Computed values

MnFeAsO<sub>6</sub> in P4<sub>2</sub>nm was studied in r2SCAN+U, where its cell volume (18 atoms) equals 172.8 Å³ and its volume per atom equals 9.600 Å³.
NbZrGe<sub>2</sub>As<sub>2</sub> in P4mm was studied in HSE06, where its unit cell volume equals 106.0 Å³ and its number of formula units Z equals 1.
Within r²SCAN, FeNi<sub>9</sub>Si<sub>2</sub> in P4/mmm is found to have a cell volume of 126.8 Å³ and a number of atoms in the cell of 12.
Cu<sub>3</sub>Ge in P6<sub>3</sub>/mmc was studied in r²SCAN, where its volume of the conventional unit cell equals 99.04 Å³ and its number of atoms in the cell equals 8.
ordered AlP<sub>0.5</sub>As<sub>0.5</sub> in P3m1 was studied in LDA, where its cell volume equals 169.6 Å³ and its number of atoms in the cell equals 8.
K2NaNiF6 in I4/mmm was studied in r2SCAN+U, where its volume of the conventional unit cell equals 271.4 Å³ and its number of atoms in the cell equals 20.
Within r2SCAN+rVV10, Zr<sub>2</sub>NiGeSi in C2/m is found to have a cell volume V (20 atoms) of 325.3 Å³ and a volume per atom of 16.27 Å³.
Within PBEsol, Cd2SnO4 in Pbam is found to have a cell volume V (14 atoms) of 177.0 Å³ and a volume per atom of 12.64 Å³.
GeSi<sub>3</sub>C<sub>3</sub>Sn in Cm was studied in PET-MAD-S 1.6 (machine-learned potential), where its unit cell volume equals 221.1 Å³ and its number of formula units Z equals 2.
La<sub>5</sub>Ge<sub>3</sub>N in I4/mcm was studied in r2SCAN+rVV10, where its unit cell volume equals 978.8 Å³, its number of atoms in the cell equals 36 and its volume per atom equals 27.19 Å³.
Within r2SCAN+rVV10, NiS<sub>2</sub>F<sub>2</sub> in P-1 is found to have a cell volume of 73.25 Å³ and a number of formula units Z of 1.
Co<sub>3</sub>PdGeSi<sub>3</sub> in R3 was studied in MACE-MPA-0 (machine-learned potential), where its unit cell volume (hexagonal axes) equals 286.4 Å³, its number of atoms in the cell equals 24 and its volume per atom equals 11.93 Å³.
MgIrGa in I4mm was studied in HSE06, where its cell volume equals 90.43 Å³, its number of atoms in the cell equals 6 and its volume per atom equals 15.07 Å³.
Sr<sub>2</sub>LaRu<sub>3</sub>O<sub>9</sub> in P-3m1 was studied in r²SCAN, where its unit cell volume equals 184.6 Å³ and its number of formula units Z equals 1.
LaSc3O6 in R-3 was studied in PET-OMat-S (machine-learned potential), where its volume of the conventional unit cell (hexagonal axes, 30 atoms) equals 427.0 Å³.
HfVN<sub>2</sub> in P4/mmm was studied in MACE-MPA-0 (machine-learned potential) (remark: not the ground state), where its conventional cell volume (4 atoms) equals 41.93 Å³ and its volume per atom equals 10.48 Å³.
Ti<sub>3</sub>Mo<sub>5</sub> in C2 was studied in PBEsol, where its volume of the unit cell equals 245.4 Å³, its number of formula units Z equals 2 and its volume per atom equals 15.34 Å³.
Within r²SCAN, CaPd<sub>4</sub>O<sub>8</sub> in R-3m is found to have a unit cell volume (hexagonal axes, Z = 3) of 551.2 Å³.
In7GaBi4 in C2/m was studied in r2SCAN+rVV10, where its unit cell volume (24 atoms) equals 719.0 Å³ and its volume per atom equals 29.96 Å³.
Within r²SCAN, ScTaO<sub>4</sub> in Cmmm is found to have a cell volume V of 142.4 Å³, a number of formula units Z of 2 and a volume per atom of 11.87 Å³.
Within PBE, half-Heusler TaFeSb is found to have a unit cell volume (12 atoms) of 211.1 Å³ and a volume per atom of 17.59 Å³.
InNa<sub>3</sub>S<sub>2</sub> in Pmmm was studied in PBEsol, where its volume of the unit cell (6 atoms) equals 164.0 Å³.
Zr<sub>5</sub>Ru<sub>3</sub> in P4/mmm was studied in PBEsol, where its unit-cell volume equals 144.4 Å³ and its number of formula units Z equals 1.
AgSn5 in Cmmm was studied in PET-OMat-S (machine-learned potential), where its volume of the unit cell equals 313.8 Å³ and its number of atoms in the cell equals 12.